Computed values

Compound  Space group  Functional  Remark  Result
KAuSn  I4/mmm  r2SCAN  -  M_tot per f.u. 0.00 Bohr magnetons
WGaSi  C2  r2SCAN  -  total spin moment 0.00 μB/formula unit
TaWCo3Cu  R3m  LDA  doubtful: the result may owe much to the strain of another method's geometry; another spin order may be lower  M_tot per f.u. 0.79 Bohr magnetons
Sm2Zn6As7  R-3m  r2SCAN  4f moments left out  M_tot per f.u. 0.00 Bohr magnetons